Computed values

Task: estimate the r²SCAN result for HfCu2Au2 (space group R-3m, rhombohedral).
Answer: states at the Fermi level per eV per atom of its element (Hf 5d) 1.12, states at the Fermi level per eV per atom of its element (Cu 3d) 0.086 and states at the Fermi level per eV per atom of its element (Au 5d) 0.11

Q: What does r2SCAN+rVV10 give for bismuth orthoniobate (space group Pnna, orthorhombic)?
A: The energy of formation is -2.35 eV per atom.

Task: estimate the r2SCAN+rVV10 result for Cs3SbSeS3 (space group R3c, rhombohedral).
Answer: calculated least direct gap 2.49 eV and calculated band gap with spin-orbit coupling 2.43 eV

Q: What does r²SCAN give for the (10-11) La2Al7 surface (space group P-3m1, trigonal)?
A: The surface energy is 1.03 J/m².

Q: What does TM give for Ca2Pd3AgSn4 (space group P-4m2, tetragonal) (in the Ca2Pd3AgGa4 lattice) (remark: doubtful: the k-mesh, or the interpolation on it, may be too coarse)?
A: The density of states within about 0.2 eV of the Fermi level is 0.430 states/eV per atom.

Q: What does an optimally tuned hybrid (PBE-based) give for rutile germanium(IV) oxide (space group P4_2/mnm, tetragonal)?
A: The tuned share of exact exchange at short range is 26.7 % and the spread of the Wannier function that it's tuned on is 0.78 Å².

Q: What does r2SCAN+rVV10 give for K2LaYTe4 (space group P2/m, monoclinic)?
A: The distance to the next valence band is 0.00 eV.

Task: estimate the r²SCAN result for Ag2Nb4O11 (space group Cc) (remark: signs depend on the cell's orientation).
Answer: Pockels coefficient (r53) 4.47 pm/V, Pockels coefficient (r51) 2.79 pm/V, Pockels coefficient (r13) -2.75 pm/V and Pockels coefficient (r21) 0.71 pm/V

Q: What does r²SCAN give for MnPt5Zn6 (space group Cmmm)?
A: The mean Bader basin volume (Mn) is 11.4 Å³, the mean Bader basin volume (Pt) is 18.9 Å³ and the mean Bader basin volume (Zn) is 10.8 Å³.

Task: estimate the r2SCAN with HSE06 band edges result for Cr on Zn's site in defect chalcopyrite ZnGa2S4 (space group I-4).
Answer: unpaired electrons (charge +2) 2, unpaired electrons (charge +1) 3, unpaired electrons (charge 0) 4 and unpaired electrons (charge -1) 5

Q: What does r²SCAN give for Nb2RhIr (space group P4/mmm, tetragonal)?
A: The bulk modulus is 255 GPa.

Task: estimate the r²SCAN result for the (0 0 1) Ca4FeN4 surface (space group Ibca, orthorhombic) (top layer N, then 2 Ca, from the bulk band edges).
Answer: surface electron affinity 2.86 eV

Q: What does r2SCAN+rVV10 give for K2Cu2VTe4 (space group C222, orthorhombic)?
A: The net moment is 0.11 μB per atom.

Q: What does MACE-MPA-0 (machine-learned potential) give for ordered Ti0.5Hf0.5C (space group R-3m, rhombohedral) (remark: without LO-TO splitting)?
A: The top optical phonon is 687 cm⁻¹.

Q: What does r²SCAN give for LuCuO2 (space group R-3m, rhombohedral)?
A: The density is 7.762 g/cm³, the mean distance to the nearest neighbour is 1.919 Å, the lattice constant a is 3.427 Å, the lattice constant c is 17.07 Å and the mean distance from the Lu site to its 6 nearest neighbours is 2.231 Å.

Task: estimate the r²SCAN result for Mg8In2Sb (space group C2/m, monoclinic).
Answer: electrons per atom (filled shells, Sb 5p) 4.6 and band centre from the Fermi level (filled shells, Sb 5p) -3.45 eV

Task: estimate the r2SCAN+rVV10 result for C34H24N6O10Zn2 (space group P-1, triclinic).
Answer: field gradient Vzz (Zn) 1.83 ×10²¹ V/m², field gradient's asymmetry (Zn) 0.85, quadrupole coupling size (Zn) 5.41 MHz and highest NQR line (Zn) 1.47 MHz

Q: What does r²SCAN give for Ca2Ir4InSn3 (space group P-4m2, tetragonal)?
A: The plasma frequency is 3.60 eV, the rms Fermi velocity is 4.96 ×10⁵ m/s, the resistivity times mean free path is 20.0 ×10⁻¹⁶ Ω m², the lowest plasma frequency is 2.79 eV, the highest plasma frequency is 3.95 eV and the resistivity times mean free path along best axis is 16.8 ×10⁻¹⁶ Ω m².

Q: What does r2SCAN+U give for the (1 2 -1) Y3VO5(OH)3 surface (space group P2_1/m, monoclinic) (top layer H (out of O3H2), then OH, O3H (out of O3H2) and VO, from the bulk band edges)?
A: The surface ionization energy is 4.00 eV.

Task: estimate the GGA-PBEsol result for CaLuS2 (space group P6_3/mmc, hexagonal).
Answer: calculated band gap 0.00 eV

Task: estimate the r²SCAN result for V2MnFe (space group P4/mmm, tetragonal).
Answer: log moment slope with log volume 1.44 and hydrostatic bulk modulus 113 GPa

Q: What does GGA-PBEsol give for Mg2Sc2MoWO8 (space group C2/m) (remark: not the ground state; doubtful: two programs disagree under PBEsol)?
A: The largest spin moment on one atom is 0.939 μB and the energy of mixing from MgScMoO4 and MgScWO4 in the Imma structure is -12.70 meV/atom.

Task: estimate the r²SCAN result for Y3PtAg2In3 (space group P-62m, hexagonal).
Answer: plasma frequency 3.53 eV, rms Fermi velocity 4.60 ×10⁵ m/s, resistivity times mean free path 18.9 ×10⁻¹⁶ Ω m², lowest plasma frequency 2.47 eV, highest plasma frequency 5.02 eV and resistivity times mean free path along best axis 9.29 ×10⁻¹⁶ Ω m²

Q: What does r²SCAN give for La4Ag3 (space group I4/mmm, tetragonal)?
A: The unscreened plasma energy of free electrons is 3.33 eV, the least unscreened plasma energy over polarisations is 2.67 eV, the lowest plasmon is 10.36 eV, the plasmonic quality −ε1/ε2 at 633 nm is 0.34, the sunlight absorbed by an opaque piece is 40 % and the daylight through a 10 nm film is 28 %.

Task: estimate the r²SCAN result for CrPd5P (space group P4/mmm, tetragonal) (remark: metallic, and in good metals electrons carry most of the heat).
Answer: bulk over shear modulus 2.83, longitudinal sound speed 5.07 km/s, transverse sound speed 2.49 km/s, mean sound speed 2.79 km/s, Debye temperature 338 K and minimum lattice thermal conductivity 0.92 W/(m K)

Task: estimate the r²SCAN result for YAu3O3 (space group P63/mmc).
Answer: calculated band gap 0.45 eV

Q: What does r2SCAN+rVV10 give for Te6O11Br2 (space group Cmcm, orthorhombic)?
A: The electron mass (along b) is 0.99 m_e, the electron mass (along c) is 1.0 m_e and the electron mass (along a) is 2.4 m_e.

Q: What does TM give for MoFe3 (space group Cmcm, orthorhombic)?
A: The calculated band gap is 0.00 eV.

Task: estimate the r2SCAN+rVV10 result for the ThP(100) [Fm-3m]/NbIr3(100) [Pm-3m] interface.
Answer: work of separation 3.96 J/m², shortest distance across 2.49 Å and contact potential -2.17 eV

Q: What does r2SCAN+U give for MnSc2VO6 (space group P1, triclinic)?
A: The Curie Weiss temperature is 16 K.

Task: estimate the HSE result for the (3 1 1) half-Heusler DyPtSb surface (top layer Dy, then Sb, from the bulk band edges) (remark: 4f levels left out).
Answer: surface electron affinity 2.13 eV

Q: What does r²SCAN give for Fe2Pd3 (space group Cmcm)?
A: The resistivity times mean free path along worst axis is 14.4 ×10⁻¹⁶ Ω m² and the spin polarisation of current is 71 %.